First-principles data

formula	space group	theory	mean distance from the V site to its 3 nearest neighbours [Å]
ZrVC	C2/m, monoclinic	DFT-r2SCAN	2.029